First-principles data

When Sr<sub>4</sub>Ba<sub>2</sub>As<sub>3</sub>F<sub>2</sub> (space group I4/mmm) is calculated with r2SCAN+rVV10, the formation energy per atom is -2.06 eV atom⁻¹. We ran DFT-r2SCAN on NaC<sub>2</sub>O<sub>2</sub> (space group P2<sub>1</sub>/c) (at 300 K) and found that its percentage ratio of third-order to harmonic forces under classical thermal sampling is 13 and its off-diagonal contribution to lattice thermal conductivity in percent is 23. When MoTe2O7 (space group P21/c) is calculated with DFT-HSE06, the calculated smallest direct band-gap energy E<sub>g</sub>,dir is 4.10 eV and the bandgap calculated with spin–orbit coupling (SOC) is 4.02 eV. When antimony(III) selenide (space group C2/m) is calculated with r2SCAN + SOC (remark: The undoped crystal's own electrons and holes change the coefficient by 10 μV/K or more up to 10¹⁸ per cm³ at 600 K and up to 10¹⁹ at 900 K, and the second set's often at heavier doping and lower temperature too. Those values, of which some even have their sign reversed, hang on the gap, and on giving electrons and holes the same relaxation time. r2SCAN usually makes a gap too narrow. HSE06 gives these bands a gap of 0.75 eV), the intrinsic Seebeck coefficient along the least conductive principal axis at room temperature is 36 μV K⁻¹, the intrinsic Seebeck coefficient along the least conductive principal axis at 600 K is 69 μV K⁻¹ and the intrinsic Seebeck coefficient along the least conductive principal axis at 900 K is 77 μV K⁻¹. We ran r2SCAN+rVV10 on AuSr<sub>2</sub>As (space group Fm-3m) and found that its 1D u<sub>rms</sub>(Sr) at 298 K is 0.107 angstrom, its 1D u<sub>rms</sub>(Au) at 298 K is 0.138 angstrom and its 1D u<sub>rms</sub>(As) at 298 K is 0.102 angstrom. When holes in the valence band of CaTa<sub>2</sub>O<sub>11</sub>P<sub>2</sub> (space group C2/c) is calculated with r2SCAN + SOC, the S at carrier concentration 1e+18 cm⁻³ and T = 300 K is 650 μV K⁻¹, the S at carrier concentration 1e+19 cm⁻³ and T = 300 K is 452 μV K⁻¹, the S at carrier concentration 1e+20 cm⁻³ and T = 300 K is 257 μV K⁻¹ and the S at carrier concentration 1e+21 cm⁻³ and T = 300 K is 79 μV K⁻¹. We ran SG4 on InNbTaC (space group P-6m2) (remark: doubtful: it includes the strain energy of another functional's geometry) and found that its formation energy per atom is -0.50 eV atom⁻¹. We ran DFT-r2SCAN on LaPt6Ge3Si (space group P-6m2) and found that its ⟨q<sub>Bader</sub>⟩(La) is 1.64 e, its ⟨q<sub>Bader</sub>⟩(Pt) is -0.69 e, its ⟨q<sub>Bader</sub>⟩(Ge) is 0.46 e and its ⟨q<sub>Bader</sub>⟩(Si) is 1.14 e. When As on Ge's site in Sc2GeTe4 (space group C2/m) is calculated with r2SCAN+rVV10 with HSE06 band edges (remark: further charges may be stable), the FWHM at room temperature of the luminescence from hole capture by a centre of charge -1 is 0.25 eV. When Ca5Ge2As6 (space group Pbam) is calculated with DFT-r2SCAN, the partial DOS of Ca 3d states at E<sub>F</sub> per eV and Ca atom is 0.010, the partial DOS of Ge 4s states at E<sub>F</sub> per eV and Ge atom is 0.004, the partial DOS of Ge 4p states at E<sub>F</sub> per eV and Ge atom is 0.003, the partial DOS of As 4s states at E<sub>F</sub> per eV and As atom is 0.001 and the partial DOS of As 4p states at E<sub>F</sub> per eV and As atom is 0.058. When ordered AgAlS<sub>0.5</sub>Te<sub>1.5</sub> (space group C2) (at 1.5 GPa) is calculated with DFT (LDA), the lowest zone-centre optic mode frequency (negative when imaginary) is 24.20 cm^-1. We ran DFT-r2SCAN on Y2Te3 (space group Fddd) and found that its Debye-averaged speed of sound is 2.26 km/s, its maximum sound velocity over all directions is 3.82 km/s, its slowest speed of sound in any crystal direction is 1.84 km/s, its longitudinal acoustic impedance of the polycrystalline aggregate is 18.2 MRayl and its Cahill's glass limit of the phonon thermal conductivity at room temperature is 0.38 W/m-K.